Simulation summary

According to r2SCAN with HSE06 band edges, the Cl(S) defect in Cd4BeS5 (I-4) (site 2c at 0 0.5 0.25, in the growth that favours it most) has a defect formation energy with E_F halfway between the VBM and CBM of -0.16 eV.
At the r2SCAN+rVV10 and PBEsol+U level, MnGa2TeSe3 (P1) (remark: signs depend on the cell's orientation) shows a piezoelectric modulus d11 of 1.3 pC/N, a piezoelectric modulus d12 of -0.7 pC/N, a piezoelectric modulus d13 of -0.5 pC/N, a piezoelectric modulus d14 of -1.5 pC/N, a piezoelectric modulus d15 of -0.8 pC/N and a piezoelectric modulus d16 of -0.1 pC/N.
According to DFT-r2SCAN, EuPt2InSi (P4/nmm) has a size of the spin moment per europium atom with spin-orbit interaction included of 6.70 μB.
At the DFT-PBEsol level, Sn4Cd2STe5 (P3m1) (on the lattice of Sn4Ge2STe5) shows an electronic density of states near the Fermi level (within about 0.4 eV) of 0.232 states/eV per atom.